DFT results

Si: silicon with 2 B and 1 Pt added, and 1 Si removed, in charge state −2, structure e901cb
functional: PBEsol
relative energy (starting structure = 0): -1.45 eV

SiC: 4H-SiC with 2 Cl and 1 H added, in charge state +2, structure 190da1
functional: PBEsol
relative energy (starting structure = 0): 1.08 eV